According to r²SCAN with HSE06 band edges, Ti2N on top of β-Ga2O3(100) (remark: this method failed its lab check) has an electron Schottky barrier of 0.22 eV and a hole Schottky barrier of 3.96 eV.
According to r²SCAN with HSE06 band edges, Ni2Si on top of Si(110), with interfacial Mg (remark: this method failed its lab check) has an electron Schottky barrier of 0.44 eV and a hole Schottky barrier of 0.68 eV.